DFT results

Calculations on Al on Si's site in Cu2SiTe3 [Cc] (in the growth that favours it most) with r2SCAN+rVV10 with HSE06 band edges yield a defect formation energy at the valence band maximum (q = 0) of 0.21 eV and a defect formation energy at the valence band maximum (q = -1) of 0.23 eV.
With r2SCAN with HSE06 band edges, we obtain for Ga vacancy in zinc-blende GaP [F-43m] (in the growth that favours it most) (remark: further charges may be stable) a defect formation energy at the valence band maximum (q = +3) of 1.83 eV, a defect formation energy at the valence band maximum (q = +2) of 2.24 eV, a defect formation energy at the valence band maximum (q = +1) of 2.46 eV, a defect formation energy at the valence band maximum (q = 0) of 3.66 eV, a defect formation energy at the valence band maximum (q = -1) of 4.44 eV and a defect formation energy at the valence band maximum (q = -2) of 5.14 eV.
Calculations on antisite Se on the As sublattice (Se_As) in AsCuGa2Se2 [I-4m2, tetragonal] (under the most favorable growth conditions for the defect) with r2SCAN with HSE06 band edges yield a defect formation energy at the valence band maximum (q = +1) of -0.08 eV and a defect formation energy at the valence band maximum (q = 0) of 0.80 eV.
With r2SCAN with HSE06 band edges, we obtain for a Nd-on-La substitution (Nd_La) in CuGeLa3S7 [P6_3, hexagonal] (under the most favorable growth conditions for the defect) (remark: further charges may be stable) a defect formation energy at the valence band maximum (q = +1) of -0.15 eV and a defect formation energy at the valence band maximum (q = 0) of 0.02 eV.
Calculations on a N-on-S substitution (N_S) in BiCu2LaO2S2 [P4mm, tetragonal] (Wyck. 1a, frac. coords. 0 0 0.51, most defect-favoring growth limit) with r2SCAN with HSE06 band edges yield a defect formation energy at the valence band maximum (q = +1) of 2.73 eV, a defect formation energy at the valence band maximum (q = 0) of 3.23 eV and a defect formation energy at the valence band maximum (q = -1) of 3.93 eV.
With r2SCAN with HSE06 band edges, we obtain for antisite As on the N sublattice (As_N) in AsMg2N3 [Cmc2_1, orthorhombic] (8b site (0.15, 0.19, 0.41), in equilibrium with the compound's decomposition products) (remark: further charges may be stable) a defect formation energy at the valence band maximum (q = +3) of 1.14 eV, a defect formation energy at the valence band maximum (q = +2) of 1.24 eV, a defect formation energy at the valence band maximum (q = +1) of 1.71 eV, a defect formation energy at the valence band maximum (q = 0) of 2.84 eV, a defect formation energy at the valence band maximum (q = -1) of 7.21 eV and a defect formation energy at the valence band maximum (q = -2) of 10.40 eV.
With r2SCAN with HSE06 band edges, we obtain for a N-on-Si substitution (N_Si) in Al2Ru3Si3 [P-1, triclinic] (2i site, fractional coordinates 0.27, 0.03, 0.52, growth regime where this defect forms most readily) (remark: further charges may be stable) a defect formation energy at the valence band maximum (q = -3) of 5.44 eV.
With r2SCAN with HSE06 band edges, we obtain for a Sn-on-Bi substitution (Sn_Bi) in BiO8P2Y [I-4m2, tetragonal] (under the most favorable growth conditions for the defect) (remark: further charges may be stable) a defect formation energy at the valence band maximum (q = +1) of -1.38 eV and a defect formation energy at the valence band maximum (q = -1) of 4.13 eV.
Calculations on H in an interstitial position (H_i) in LaNb7O12 [P2_1/c, monoclinic] (under the most favorable growth conditions for the defect) with r2SCAN with HSE06 band edges yield a defect formation energy at the valence band maximum (q = +1) of -0.51 eV, a defect formation energy at the valence band maximum (q = 0) of 0.65 eV and a defect formation energy at the valence band maximum (q = -1) of 1.96 eV.
Calculations on a Mn-on-Ta substitution (Mn_Ta) in LaO9Ta3 [Pnma, orthorhombic] (Wyck. 4a, frac. coords. 0 0 0, most defect-favoring growth limit) with r2SCAN with HSE06 band edges (remark: further charges may be stable) yield a defect formation energy at the valence band maximum (q = 0) of 1.57 eV, a defect formation energy at the valence band maximum (q = -1) of 2.17 eV, a defect formation energy at the valence band maximum (q = -2) of 4.93 eV and a defect formation energy at the valence band maximum (q = -3) of 8.52 eV.
With r2SCAN+rVV10 with HSE06 band edges, we obtain for antisite Ge on the La sublattice (Ge_La) in CuGeLa3Se7 [P6_3, hexagonal] (under the most favorable growth conditions for the defect) (remark: further charges may be stable) a defect formation energy at the valence band maximum (q = 0) of 1.70 eV and a defect formation energy at the valence band maximum (q = -1) of 1.80 eV.
Calculations on N on P's site in Sr5P8 [C2/m] (site 4i at 0.29 0 0.74, in the growth that favours it most) with r2SCAN+rVV10 with HSE06 band edges yield a defect formation energy at the valence band maximum (q = 0) of 1.23 eV, a defect formation energy at the valence band maximum (q = -1) of 3.73 eV and a defect formation energy at the valence band maximum (q = -2) of 5.48 eV.
With r2SCAN with HSE06 band edges, we obtain for a Co-on-Mg substitution (Co_Mg) in Ag2GeMgO4 [I-4, tetragonal] (in equilibrium with the host's decomposition products) (remark: further charges may be stable) a defect formation energy at the valence band maximum (q = +1) of -0.24 eV and a defect formation energy at the valence band maximum (q = 0) of 1.16 eV.
Calculations on N on O's site in Ge3O4 [P42/mbc] (site 8h at 0.1 0.62 0, in the growth that favours it most) with r2SCAN with HSE06 band edges (remark: further charges may be stable) yield a defect formation energy at the valence band maximum (q = 0) of 1.50 eV and a defect formation energy at the valence band maximum (q = -1) of 2.37 eV.
With r2SCAN+rVV10 with HSE06 band edges, we obtain for antisite S on the Se sublattice (S_Se) in Ge4SSe3 [P-1, triclinic] (2i site, fractional coordinates 0.3, 0.81, 0.85, growth regime where this defect forms most readily) a defect formation energy at the valence band maximum (q = 0) of 0.00 eV.
With r2SCAN with HSE06 band edges, we obtain for a vanadium-on-Zn substitution in chalcopyrite zinc germanium arsenide [I-42d, tetragonal] (under the most favorable growth conditions for the defect) a defect formation energy at the valence band maximum (q = +1) of 0.76 eV, a defect formation energy at the valence band maximum (q = 0) of 1.38 eV, a defect formation energy at the valence band maximum (q = -1) of 2.65 eV and a defect formation energy at the valence band maximum (q = -2) of 4.28 eV.
With r2SCAN with HSE06 band edges, we obtain for a Sb vacancy (V_Sb) in Ba2NdO6Sb [R-3, rhombohedral] (under the most favorable growth conditions for the defect) (remark: further charges may be stable) a defect formation energy at the valence band maximum (q = -3) of 13.98 eV and a defect formation energy at the valence band maximum (q = -5) of 19.12 eV.
With r2SCAN with HSE06 band edges, we obtain for a Mg-on-Ga substitution (Mg_Ga) in AlGaO3 [Pna2_1, orthorhombic] (Wyck. 4a, frac. coords. 0.18 0.84 0.19, most defect-favoring growth limit) (remark: further charges may be stable) a defect formation energy at the valence band maximum (q = +1) of 1.94 eV and a defect formation energy at the valence band maximum (q = -1) of 2.97 eV.
Calculations on Te on Br's site in Y6PdBr10 [P-1] (site 2i at 0.45 0.82 0.09, in the growth that favours it most) with r2SCAN+rVV10 with HSE06 band edges (remark: further charges may be stable) yield a defect formation energy at the valence band maximum (q = -1) of 0.53 eV.
With r2SCAN+rVV10 with HSE06 band edges, we obtain for interstitial H in BaMg2Bi2 [P-3m1] (in the growth that favours it most) a defect formation energy at the valence band maximum (q = +1) of 1.35 eV and a defect formation energy at the valence band maximum (q = -1) of 1.69 eV.
Calculations on an Al-on-Zr substitution (Al_Zr) in Ba4O10Zr3 [I4/mmm, tetragonal] (Wyckoff 4e, fractional coordinates (0, 0, 0.14), defect formation energy minimized over allowed chemical potentials) with r2SCAN with HSE06 band edges (remark: further charges may be stable) yield a defect formation energy at the valence band maximum (q = 0) of 1.45 eV and a defect formation energy at the valence band maximum (q = -1) of 2.60 eV.
With r2SCAN with HSE06 band edges, we obtain for a K-on-Ba substitution (K_Ba) in perovskite barium stannate (under the most favorable growth conditions for the defect) (remark: further charges may be stable) a defect formation energy at the valence band maximum (q = +1) of 2.25 eV, a defect formation energy at the valence band maximum (q = 0) of 1.66 eV and a defect formation energy at the valence band maximum (q = -1) of 2.17 eV.
With r2SCAN with HSE06 band edges, we obtain for a Cl-on-S substitution (Cl_S) in Ag3LaP2S8 [C2/c, monoclinic] (8f site at (0.14, 0.25, 0.31), most favorable growth conditions for the defect) (remark: further charges may be stable) a defect formation energy at the valence band maximum (q = +1) of 0.06 eV, a defect formation energy at the valence band maximum (q = 0) of 1.56 eV and a defect formation energy at the valence band maximum (q = -1) of 3.05 eV.
With r2SCAN with HSE06 band edges, we obtain for a Li-on-Mg substitution (Li_Mg) in T2-Al2C2Mg [P-3m1, trigonal] (under the most favorable growth conditions for the defect) a defect formation energy at the valence band maximum (q = 0) of 1.51 eV and a defect formation energy at the valence band maximum (q = -1) of 1.54 eV.